{"formula": "SbTeCl", "sg": "P3m1", "case": "neutral vacancy on the Cl sublattice, 27-atom cell, μ_i = μ_i(pure element)", "xc": "r2SCAN+D3(BJ)", "formation energy [eV]": 2.22}
{"formula": "LaRu2In2B", "sg": "P4/mmm", "case": "neutral He at an interstitial site, 24-atom cell, μ_i = μ_i(pure element)", "xc": "r²SCAN", "formation energy [eV]": 1.86}
{"formula": "YScRhPt", "sg": "P4mm", "case": "neutral Pt-on-Rh antisite, 32-atom cell, μ_i = μ_i(pure element)", "xc": "r2SCAN+SOC", "remark": "doubtful: it includes the strain energy of another functional's geometry", "formation energy [eV]": -0.56}
{"formula": "PtPdTe3Se", "case": "neutral vacancy on the Se sublattice in a sheet, 24-atom cell, μ_i = μ_i(pure element)", "xc": "BEEF-vdW", "remark": "doubtful", "formation energy [eV]": 0.42}
{"formula": "YScB4", "sg": "P6/mmm", "case": "neutral C at an interstitial site, 24-atom cell, μ_i = μ_i(pure element)", "xc": "PET-OMat-S (machine-learned potential)", "formation energy [eV]": 2.25}
{"formula": "Pb4SSe3", "sg": "Pmm2", "case": "neutral Se self-interstitial, 32-atom cell, μ_i = μ_i(pure element)", "xc": "optB88-vdW", "remark": "doubtful: it includes the strain energy of another functional's geometry", "formation energy [eV]": 2.51}
{"formula": "Se2S", "sg": "P21", "case": "neutral Se vacancy (site 2 of 2), 48-atom cell, S-rich", "xc": "rVV10", "formation energy [eV]": 1.29}
{"formula": "Y2SnN", "sg": "R-3m", "case": "neutral vacancy on the N sublattice, 28-atom cell, μ_i = μ_i(pure element)", "xc": "r²SCAN", "formation energy [eV]": 4.79}